[r²SCAN+rVV10] BiInO2 (P63/mmc), (10-10) surface: surface energy = 0.90 J/m²